Computed values

[PBEsol] TiTa2Si2C5 (space group P3m1, #156), -4.5% biaxial strain in the (11-20) plane: minimum optical phonon frequency ω_min at the Γ point (imaginary modes negative) = 47.18 cm-1